First-principles data

Ta3Cs2I6Cl3 [No. 148] | DD-r2SCANH with spin-orbit coupling | calculated band gap Eg 2.50 eV